Computed values

Q: What does r²SCAN+SOC give for cubic Mo₁₅Ti (Pm-3m)?
A: The unit cell volume (Z = 1) is 249.6 Å³.